Simulation summary

AlCr₂Si₃ (P4mm, No. 99) was studied in r²SCAN, where its cell volume V (Z = 1) equals 72.72 Å³.